With DFT (r2SCAN), we obtain for ZnSeO4·H2O (space group C2/c) a modulus of rigidity (G) of 24.2 GPa, a Young's modulus of 63.3 GPa, a Poisson's ratio ν of 0.31, a volumetric mass density of 3.90 g/cm³, an incompressibility K of 49.9 GPa and an AU of 0.96.
With DFT (r2SCAN), we obtain for ErGdO2Se (space group P3m1, trigonal) an electron DOS effective mass of 1.0 m₀, an effective density of states in the conduction band at 300 K of 2.5e+19 cm⁻³, a gap to the next-higher conduction band in the same spin channel of 0.07 eV, an effective mass of a hole (m*h) of 0.82 m₀, a valence band DOS mass of 2.1 m₀ and an effective density of states in the valence band at 300 K of 7.5e+19 cm⁻³.
Calculations on CsBa2Nb3O10 (space group P4/mmm) with DFT (r2SCAN) yield a phonon frequency ω of the mode with the highest Raman intensity of 183 cm^-1, a strongest Raman peak area as % of total spectral area of 33, a Raman efficiency dS/dΩ of the most intense line of 620 ×10⁻⁹ per cm per sr, a sum of the scattering efficiencies of all Raman lines of 1900 ×10⁻⁹ per cm per sr and an average high-frequency dielectric constant ε∞ of 4.40.
With DFT (r2SCAN), we obtain for distrontium iridium tetroxide (Sr2IrO4) (space group I4/mmm, tetragonal) a spin polarisation of the current of -88 %.
Calculations on magnesium thiogallate (MgGa2S4) (space group I-42m, tetragonal) with DFT (r2SCAN) yield a shortest Ga–S bond length of 2.29 angstrom and a shortest Mg–S bond length of 2.44 angstrom.
With r2SCAN+U, we obtain for FeLa2O6Zn (space group R-3, rhombohedral) (remark: without LO-TO splitting) a highest optical phonon frequency at Γ of 627 cm^-1.
Calculations on amorphous Al54Sc28La18 oxide with r2SCAN+rVV10 (remark: a learned potential made the glass) yield a gravimetric density of 4.039 g/cm³, a Young's modulus of 113.224 GPa, a mean coordination of the cations of 5.267, a mean nearest-neighbour bond distance of 2.064 angstrom and a formation energy per atom (E_form) of -3.485 eV/atom.
Calculations on a N_O center in BaF2O7Si2Y2 (space group P-1, triclinic) (site 2i at 0.32 0.07 0.35) with r2SCAN with HSE06 band edges yield a trap level Et − Ev (+/0) of 1.35 eV, a donor ionization energy (+/0) of 5.58 eV, an acceptor ionization energy (0/-) of 2.25 eV and a trap depth Ec − Et (0/-) of 4.68 eV.